With DFT-PBE, we obtain for NaMgBi (space group P4/nmm, no. 129) a net magnetic moment of 0.00 μB per formula unit.